DFT results

compound  space group  method  result
rutile-type iridium(IV) oxide  -  revPBE+D3  volume of the conventional unit cell (6 atoms) 64.32 Å³
C15H12N4O2  No. 2  r2SCAN+rVV10  cell volume (66 atoms) 602.6 Å³; volume per atom 9.130 Å³